monoclinic BaRhNbO₆ (#5) by r2SCAN -> electron m* (∥ c) 9.3 mₑ
tetragonal BaZnAlSi₂ (#119) by r2SCAN (remark: metallic, and in good metals electrons carry most of the heat) -> electronic thermal conductivity LσT at 300 K (Wiedemann–Franz) 17 W/(m·K), bulk-to-shear modulus ratio 2.19, P-wave velocity VP 4.79 km/s, S-wave velocity VS 2.55 km/s, average speed of sound 2.85 km/s, ΘD 308 K, minimum lattice thermal conductivity 0.73 W/(m·K)
tetragonal In₈P₃Sb₅ (#99) by r2SCAN -> DOS near EF (about ±0.4 eV) 0.369 states/eV per atom
rhombohedral Ni₂O₃ (#148) by r²SCANh -> computed Eg 1.85 eV
CsMnCl3·2H2O (Pcca) by r²SCAN+U -> net magnetic moment μ 0.00 μB/atom
HfS2Cl2 (C2/m) by r²SCAN+rVV10 -> in-plane me* 2.3 mₑ, electron DOS effective mass 2.9 mₑ, effective DOS Nc (T = 300 K) 1.2e+20 cm^-3, gap to the next-higher conduction band 0.31 eV, hole effective mass 2.2 mₑ, in-plane hole mass 4.0 mₑ
NaAgV2O4F4 (P2/c) by r2SCAN -> ρ 4.19 g/cm³, energy above the convex hull of competing phases -34 meV atom⁻¹, cohesive energy 4.90 eV per atom
tetragonal La₂Pd₅Ag (#139) by r2SCAN -> ρλ along the worst axis 28.7 ×10⁻¹⁶ Ω m²
MgVRuIr (F-43m) by r2SCAN -> Bader partial charge averaged over Mg sites 1.60 e, Bader partial charge averaged over V sites 1.26 e, Bader partial charge averaged over Ru sites -1.00 e, Bader partial charge averaged over Ir sites -1.86 e
amorphous O-Si-N (36.4 at.% Si and 18.2 at.% N, balance O), hydrogen-for-oxygen substitution, averaged over sites by HSE06 (remark: this method failed its lab check in oxides; a learned potential made the glass; HSE06 spreads holes too much in silica) -> E(1+/0) - E_VBM 2.69 eV, E_CBM - E(1+/0) 2.76 eV, E(0/1−) - E_VBM 3.06 eV, E_CBM - E(0/1−) 2.39 eV, E(1+/1−) - E_VBM 2.88 eV, E_CBM - E(1+/1−) 2.58 eV
monoclinic K₂LiScI₅Br (#8) by r2SCAN -> volume 36.8 A^3/atom
tetragonal SrY₄Zn₅ (#123) by r2SCAN -> imaginary part of the interband dielectric function at 3 eV 12, imaginary part of the interband dielectric function at 5 eV 4.3
orthorhombic SrCr₆Ge₆ (#38) by r2SCAN -> average Bader volume of Sr 16.3 Å3, average Bader volume of Cr 12.8 Å3, average Bader volume of Ge 20.5 Å3
orthorhombic TiTa₃Co₂ (#42) by r2SCAN -> titanium 3d occupation number per atom 2.9, band center ε_3d − EF of occupied Ti states -1.64 eV, tantalum 5d occupation number per atom 4.1, band center ε_5d − EF of occupied Ta states -2.18 eV, cobalt 3d occupation number per atom 7.9, band center ε_3d − EF of occupied Co states -2.16 eV
hexagonal BeO (101̄0) with a rock-salt GdSb (100) overlayer by r²SCAN+rVV10 (remark: this method failed a lab check: work of separation) -> work of separation W_sep 1.22 J/m²
orthorhombic YNiGa₄ (#63) by r2SCAN -> yttrium 4d occupation number per atom 2.2, band center ε_4d − EF of occupied Y states -2.88 eV, nickel 3d occupation number per atom 8.9, band center ε_3d − EF of occupied Ni states -2.43 eV, gallium 4s occupation number per atom 1.1, band center ε_4s − EF of occupied Ga states -6.65 eV
amorphous Ca0.5Si0.5O0.91N0.39 on GaN by r²SCAN with hybrid band edges (remark: a learned potential made the glass; this method failed a lab check: barrier for electrons) -> conduction-band offset ΔEc (Ca₀.₅Si₀.₅O₀.₉₁N₀.₃₉ relative to GaN) 2.137 eV
trigonal Sr₃Fe₂TiO₉ (#164) by r²SCAN+U -> reflectance at a wavelength of 450 nm 24 %, reflectance at a wavelength of 550 nm 16 %, reflectance at a wavelength of 633 nm 15 %, reflectance at a wavelength of 650 nm 16 %
tetragonal Pd₂AuZn (#123) by r2SCAN -> stiffness matrix element C11 203 GPa, stiffness matrix element C12 128 GPa, stiffness matrix element C13 155 GPa, stiffness matrix element C33 190 GPa, stiffness matrix element C44 79.8 GPa, stiffness matrix element C66 61.4 GPa
tetragonal Fe₂Co₃Pd₃ (#115), neutral missing palladium atom (next to 4 Co, 4 Fe and 4 Pd), simulation box of 32 atoms by PBEsol -> DOS near EF (about ±0.4 eV) 0.892 states/eV per atom, spin polarization near the Fermi level -58.04 %, cell spin magnetic moment 46.84 Bohr magnetons, max. atomic spin moment ms 3.064 Bohr magnetons
cubic Ni₇Mg (#225), biaxial ε∥ = -1%, (001) plane by WC (remark: doubtful) -> net magnetic moment μ 0.39 μB/atom
Nb(110) on LiTaO3(11−20) (lithium niobate structure) by r²SCAN+rVV10 -> interfacial distance 1.19 Å
hexagonal LiHoGe (#189) by r²SCAN + SOC (remark: The undoped crystal's own electrons and holes change the coefficient by 10 μV/K or more up to 10²⁰ per cm³ at 300 K, up to 10²⁰ at 600 K and up to 10²¹ at 900 K, and the second set's often at heavier doping and lower temperature too. Those values, of which some even have their sign reversed, hang on the overlap, and on giving electrons and holes the same relaxation time. r2SCAN can close a real gap. In the DFT code and without spin-orbit coupling, HSE06 gives these bands no gap) -> S_undoped(300 K) with DOS scattering -61 μV K⁻¹, S_undoped(600 K) with DOS scattering -60 μV K⁻¹, S_undoped(900 K) with DOS scattering -52 μV K⁻¹
orthorhombic K₃NaTe₄ (#71) by r²SCAN+rVV10 -> ΔEf -0.90 eV per atom
trigonal Pd₇Cu₄Ga (#164), platinum-for-palladium substitution (next to 6 Cu and 8 Pd), 1 in every 21 substituted by GAM (remark: doubtful: it includes the strain energy of another functional's geometry) -> ΔE_sub 0.03 eV
tetragonal V₅Ga₂Ge (#140) by r2SCAN -> computed Eg 0.00 eV
tetragonal Mn₂Ir₅GaB₂ (#127) by r2SCAN -> manganese 3d density of states at the Fermi energy per eV per manganese atom 0.16, iridium 5d density of states at the Fermi energy per eV per iridium atom 0.27, gallium 4s density of states at the Fermi energy per eV per gallium atom 0.011, gallium 4p density of states at the Fermi energy per eV per gallium atom 0.11, boron 2p density of states at the Fermi energy per eV per boron atom 0.12
cubic Ca₆HfO₈ (#225), native hafnium interstitial by HSE06 (remark: further charges may be stable) -> E(4+/3+) - E_VBM 4.09 eV, E_CBM - E(4+/3+) 1.76 eV, E(1+/0) - E_VBM 4.87 eV, E_CBM - E(1+/0) 0.98 eV
tetragonal Mg₂Au₂Ag(101) surface (#127), thickness t = 11.9 Å by r2SCAN -> computed Eg 0.00 eV
tetragonal Ir₂CuZn₅ (#139) by r2SCAN (remark: metallic, and in good metals electrons carry most of the heat) -> electronic thermal conductivity LσT at 300 K (Wiedemann–Franz) 45 W/(m·K), bulk-to-shear modulus ratio 2.57, P-wave velocity VP 4.70 km/s, S-wave velocity VS 2.38 km/s, average speed of sound 2.67 km/s, ΘD 335 K, minimum lattice thermal conductivity 0.94 W/(m·K)
ZnSb2 (P21/c), (100) surface by r2SCAN -> surface energy σ 0.29 J/m²
MnFe (P-3m1) by r2SCAN -> imaginary part of the interband dielectric function at 3 eV 15, imaginary part of the interband dielectric function at 5 eV 5.8